Br1 C1 Mg1 Y1 [No. 164] was studied in HSE06+D3, where its theoretical least direct gap equals 2.83 eV, its density equals 4.50 g/cm³ and its energy above competing phases equals 32 meV/atom.